First-principles data

crystal & space group & method & remark & result \\
\hline
kotulskite (PdTe) & P63/mmc & rev-vdW-DF2 & - & volume of the unit cell (4 atoms) 89.77 Å³ \\
Br₄PbRb₂ & C2/m, monoclinic & PET-MAD-S 1.6 (machine-learned potential) & doubtful: it relaxed to a cell whose proportions differ from the given one's by over 8% & volume of the conventional unit cell (14 atoms) 525.6 Å³ \\
AlNiPtZr & F4̄3m, cubic & DFT (r2SCAN) & - & volume of the unit cell 248.5 Å³; number of formula units Z 4 \\
F₃Ra₂SbTe₂ & Aem2, orthorhombic & rev-vdW-DF2 & - & unit cell volume (32 atoms) 909.8 Å³ \\
CdMg₂Te₄Zn & P4̄m2, tetragonal & DFT-PBEsol & - & unit cell volume 257.6 Å³; number of atoms in the cell 8; volume per atom 32.21 Å³ \\
RuSeZr & F4̄3m, cubic & DFT (r2SCAN) & - & volume of the unit cell 224.9 Å³; number of formula units Z 4; volume per atom 18.74 Å³ \\
Mn5SiC & Cmcm & DFT (r2SCAN) & - & unit cell volume (Z = 8) 625.5 Å³ \\
HfCo2P2 & P-3m1 & r2SCAN+rVV10 & - & unit cell volume 67.87 Å³; number of formula units Z 1; volume per atom 13.57 Å³ \\
CdMg₂O₄Zn & P4/mmm, tetragonal & optB88-vdW & - & unit cell volume (8 atoms) 88.14 Å³ \\
Sc₂Se₄Y & Cmcm, orthorhombic & DFT (r2SCAN) & - & volume of the unit cell (28 atoms) 652.1 Å³; volume per atom 23.29 Å³ \\
Al₃GeMn & Imm2, orthorhombic & DFT (r2SCAN) & - & unit-cell volume (Z = 8) 657.6 Å³ \\
Y2SiO4(CO3) & P-1 & DFT (r2SCAN) & - & unit cell volume (22 atoms) 251.2 Å³; volume per atom 11.42 Å³ \\